First-principles data

## SrPtSi (space group P213)
r2SCAN results
total spin moment per formula unit: 0.00 μB

## Mn5GeB2 (space group I4/mcm)
revTPSS results
magnetic moment per formula unit: 8.55 μB